KPdI3 (P2/m) by PBEsol, harmonic => ω_upper/ω_lower for the first phonon band gap (PBEsol, 1 if none) 1.05, phonon zero-point energy (ZPE) with the PBEsol functional 16.7 meV/atom, phonon entropy at 298 K calculated with the PBEsol functional 264.5 J/(mol K), constant-volume heat capacity at 298 K (PBEsol, harmonic approximation) 122.0 J/(mol K)
chalcopyrite CuInS2 (I-42d), temperature: 300 by self-consistent phonons (a learned potential corrected by r²SCAN, on DFT's structure as the potential relaxed it when warm) => vibrational free energy at 300 K from SCPH with an r2SCAN-corrected potential -18.7 meV/atom, S_vib (300 K, SCPH, r2SCAN-corrected MLIP) 132.8 J/(mol K), dynamical stabilization temperature (SCPH, r2SCAN-corrected potential) 0.0 K, anharmonicity measure σ^A at 300 K without zero-point motion (SCPH, r2SCAN-corrected potential) 0.27
Tb3CuGeO7 (#173) by a learned potential, harmonic, at constant volume, on a structure that the potential relaxed and DFT didn't => harmonic heat capacity at 298 K by a learned potential 239 J/(mol K)
Ti3PbH3 (#223) by PBEsol+DMFT at 600 K with a fixed double counting => magnetic-ion contribution to the states at the poorer edge of the DMFT gap (0 if there is no gap or a wide band sets it) 0.0 %, electronic heat capacity coefficient by DMFT 14.0 mJ/(mol K²)
Ba4MgRh6Sb6 (#229) by a learned potential, quasi-harmonic to first order, at constant pressure, on a structure that the potential relaxed and DFT didn't => heat capacity at constant pressure at 300 K by a learned potential 418 J/(mol K)
KCdSb (#129), element: K by a learned potential, harmonic, at constant volume, on a structure that the potential relaxed and DFT didn't => harmonic heat capacity at 298 K by a learned potential 73.2 J/(mol K)
Ca2Bi (#139) by GGA-PBEsol => wavenumber of the lowest-lying optical phonon at the Brillouin zone centre (negative if imaginary) 50.02 cm⁻¹, linear CTE α_avg (300 K) 18.03 10⁻⁶/K, CTE perpendicular to c at 300 K 20.00 10⁻⁶/K, CTE ∥ c at 300 K 14.08 10⁻⁶/K, Gruneisen gamma at 300 K 1.447, Cp (300 K) 74.25 J/(mol K)
NdGd(BO3)2 (#11) by r²SCAN, quasi-harmonic to first order, at constant pressure, with the electrons' part, if any => constant-pressure heat capacity C_p at 300 K computed with the r2SCAN functional 169 J/(mol K)
YNiC (#131) by PBEsol, harmonic => ω_upper/ω_lower for the first phonon band gap (PBEsol, 1 if none) 1.19, phonon zero-point energy (ZPE) with the PBEsol functional 59.3 meV/atom, phonon entropy at 298 K calculated with the PBEsol functional 71.4 J/(mol K)
Na4Mg3ZnAs4 (#121) by PET-OMAD-S (machine-learned potential) => linear CTE α_avg (300 K) 24.29 10⁻⁶/K, Gruneisen gamma at 300 K 1.392, Cp (300 K) 291.7 J/(mol K), S(298.15 K) 422.5 J/(mol K)
Ti2Sn (P63/mmc) by PBEsol, quasi-harmonic to first order, at constant pressure, with the electrons' part, if any => molar heat capacity C_p at 300 K using the PBEsol functional 72.6 J/(mol K)
fluorite-type SrCl2 by LDA => wavenumber of the lowest-lying optical phonon at the Brillouin zone centre (negative if imaginary) 155.7 cm⁻¹, linear CTE α_avg (300 K) 19.57 10⁻⁶/K, Gruneisen gamma at 300 K 1.728, Cp (300 K) 73.80 J/(mol K), S(298.15 K) 109.41 J/(mol K) [lab value: linear thermal expansion coefficient 24.2 10⁻⁶/K (300 K, cast, smoothed values, fused quartz push-rod dilatometry), heat capacity 18.07 cal/(mol K) (α, 298 K), standard entropy 117 J/(mol K) (298 K)]